DFT results

According to r²SCAN, SrCa<sub>2</sub>As<sub>2</sub> (space group P-3m1) has a volume of the unit cell (5 atoms) of 153.5 Å³ and a volume per atom of 30.71 Å³. At the r²SCAN+rVV10 level, Rb<sub>2</sub>SiOS<sub>2</sub> (space group C2/m) shows a volume of the unit cell of 635.8 Å³, a number of formula units Z of 4 and a volume per atom of 26.49 Å³. At the PET-MAD-S 1.6 (machine-learned potential) level, MgTaCu<sub>4</sub> (space group F-43m) shows a volume of the unit cell of 324.7 Å³ and a number of formula units Z of 4. According to r²SCAN+SOC, CaRhN (space group P4<sub>2</sub>/mmc) has a volume of the unit cell (6 atoms) of 96.13 Å³ and a volume per atom of 16.02 Å³. According to r²SCAN+D3(BJ), In<sub>3</sub>Ga<sub>5</sub>Se<sub>5</sub>S<sub>3</sub> (space group P3m1) has a volume of the unit cell (16 atoms) of 402.1 Å³. At the r²SCAN level, CaTi<sub>2</sub>Al<sub>20</sub> (space group Fd-3m) shows a volume of the unit cell of 3113 Å³ and a number of formula units Z of 8. At the r²SCAN+rVV10 level, CeZrF7 (space group P21) shows a volume of the unit cell (Z = 2) of 299.7 Å³ and a volume per atom of 16.65 Å³. At the r²SCAN+rVV10 level, SbPCl<sub>4</sub>F<sub>6</sub> (space group P4/n) shows a volume of the unit cell of 455.3 Å³ and a number of atoms in the cell of 24. At the PBE+D3(BJ) level, Cs2Zn3N2Se (space group P6/mmm) shows a volume of the unit cell of 234.4 Å³, a number of formula units Z of 1 and a volume per atom of 29.29 Å³. At the PBE level, β-Zr (space group Im-3m) shows a volume of the unit cell of 45.64 Å³ and a number of atoms in the cell of 2. At the r²SCANh level, CuGeON (space group Pmc2<sub>1</sub>) shows a volume of the unit cell (Z = 2) of 105.1 Å³. At the PET-OMat-S (machine-learned potential) level, LiBaP (space group P-62m) shows a volume of the unit cell of 235.5 Å³, a number of atoms in the cell of 9 and a volume per atom of 26.17 Å³.